{"formula": "Rb2TeBr2Cl2I2", "sg": "C2/m", "case": "-1.5% uniaxial strain along [010]", "xc": "GLLB-SC", "hole eff. mass (directional harmonic avg.) [mₑ]": 1.426}
{"formula": "In3GaScAlP6", "sg": "C2", "xc": "PBEsol+SOC", "hole eff. mass (directional harmonic avg.) [mₑ]": 0.421}
{"formula": "In6WO12", "sg": "R-3", "case": "+5.4% shear strain between [1-100] and [0001]", "xc": "PBEsol", "hole eff. mass (directional harmonic avg.) [mₑ]": 2.542, "ΔE vs. the undeformed cell [meV per atom]": 8.559, "σ_shear [GPa]": 4.122}
{"formula": "C38H22", "sg": "P21/c", "case": "at 0.5 GPa", "xc": "r²SCAN+D3(BJ)", "remark": "doubtful: two programs disagree under rVV10", "hole eff. mass (directional harmonic avg.) [mₑ]": 2.852}
{"formula": "C2N2S2Se", "sg": "Pnma", "xc": "rVV10", "hole eff. mass (directional harmonic avg.) [mₑ]": 2.270}
{"formula": "Cd2ZnWO6", "sg": "P21/c", "case": "+4.5% shear strain between [001] and [010]", "xc": "r2SCAN", "hole eff. mass (directional harmonic avg.) [mₑ]": 0.747, "ΔE vs. the undeformed cell [meV per atom]": 4.552, "σ_shear [GPa]": 2.809}
{"formula": "Mg3Cd2HgTe6", "sg": "Cm", "case": "-3% uniaxial strain along [100]", "xc": "r2SCAN", "hole eff. mass (directional harmonic avg.) [mₑ]": 0.333, "ΔE vs. the undeformed cell [meV per atom]": 3.775, "applied uniaxial stress (σ > 0 for tension) [GPa]": -1.115}
{"formula": "Li4CuBr5", "sg": "R3m", "case": "+2% uniaxial strain along [11-20], other dimensions held", "xc": "r2SCAN", "hole eff. mass (directional harmonic avg.) [mₑ]": 1.342, "ΔE vs. the undeformed cell [meV per atom]": 1.080, "applied uniaxial stress (σ > 0 for tension) [GPa]": 0.825}